Task: estimate the r²SCAN result for Rb$_{3}$BiNp$_{2}$O$_{9}$ in P$\bar{3}$m1.
Answer: sizes of spin moments (with spin-orbit coupling, Np) 0.99 μB